Computed values

crystal; symmetry; system; theory; orientationally averaged κ_ph at room temperature from the BTE with a machine-learned force field and an artificial mass for one element [W/mK]; largest eigenvalue of the κ_l tensor at room temperature (Peierls–Boltzmann equation, machine-learned force field, mass of one species rescaled) [W/mK]; phonon thermal conductivity κ_ph in the lowest-κ direction at room temperature, from the Boltzmann equation with an ML potential and a modified mass for one element [W/mK]; κ_lat anisotropy (max/min) at room temperature from the phonon BTE using an ML potential, with mass substitution on one element; directionally averaged lattice thermal conductivity of the isotopically pure crystal at room temperature from the Boltzmann transport equation using a machine-learned interatomic potential, with a modified mass for one element [W/mK]; MLIP-BTE average phonon linewidth normalized by frequency at room temperature with mass substitution on one element [%]
Li2BeSiO4; I-42m; temperature: 300, mass of: Be, mass: 40.0; Boltzmann equation in PET-MAD, on a structure that the potential relaxed and DFT didn't, with Be's mass set to 40; 44.33; 56.68; 19.65; 2.88; 45.3; 0.6